Computed values

Task: estimate the r2SCAN result for orthorhombic AgGa3Al4 (space group Imm2).
Answer: energy above hull (E_hull) 129 meV/atom, atomisation energy per atom 3.10 eV atom⁻¹, total density of states (TDOS) at EF 0.35 per eV per atom, bare Sommerfeld coefficient 6.56 mJ/(mol K²) and volumetric mass density 5.06 g/cm³

Task: estimate the PBEsol+DMFT result for tetragonal ZrNbPt12Sb2 (space group I4/mmm).
Answer: Sommerfeld coefficient γ 29.60 mJ/(mol K²)

Q: What does r2SCAN give for Fe3Ir2Pd (space group P4/mmm)?
A: The energy above hull (E_hull) is 2 meV/atom, the atomisation energy per atom is 5.57 eV atom⁻¹, the total density of states (TDOS) at EF is 0.59 per eV per atom, the bare Sommerfeld coefficient is 8.40 mJ/(mol K²), the volumetric mass density is 13.5 g/cm³ and the formation energy with SOC is -0.178 eV atom⁻¹.

Q: What does PBEsol+DMFT give for trigonal Nb2V2CN3 (space group P3m1)?
A: The Sommerfeld coefficient γ is 12.152 mJ/(mol K²).